First-principles data

- orthorhombic In2SnBi in Pmmn, orthorhombic: r2SCAN+rVV10 electric field gradient V_zz at Sn -11.7 ×10²¹ V/m², quadrupole asymmetry parameter for tin 0.34, electric field gradient V_zz at Bi -23.7 ×10²¹ V/m², quadrupole asymmetry parameter for bismuth 0.86, absolute value of the nuclear quadrupole coupling constant of bismuth 242 MHz, highest ν_NQR(Bi) 37.9 MHz
- cubic Sr3Fe2Ge3O12 in Ia-3d, cubic: r2SCAN+U electric field gradient V_zz at Sr -6.83 ×10²¹ V/m², quadrupole asymmetry parameter for strontium 0.49, absolute value of the nuclear quadrupole coupling constant of strontium 50.3 MHz, highest ν_NQR(Sr) 8.23 MHz, electric field gradient V_zz at Fe 3.22 ×10²¹ V/m², quadrupole asymmetry parameter for iron 0.00
- orthorhombic Sr4CoRuO8 in Cmmm, orthorhombic: r2SCAN+U electric field gradient V_zz at Co 11.0 ×10²¹ V/m², quadrupole asymmetry parameter for cobalt 0.00, absolute value of the nuclear quadrupole coupling constant of cobalt 112 MHz, highest ν_NQR(Co) 24.0 MHz, electric field gradient V_zz at Ru 2.67 ×10²¹ V/m², quadrupole asymmetry parameter for ruthenium 0.02
- Sc3Sb in Pmmn: r2SCAN meta-GGA electric field gradient V_zz at Sb 5.92 ×10²¹ V/m², quadrupole asymmetry parameter for antimony 0.42, absolute value of the nuclear quadrupole coupling constant of antimony 77.7 MHz, highest ν_NQR(Sb) 22.6 MHz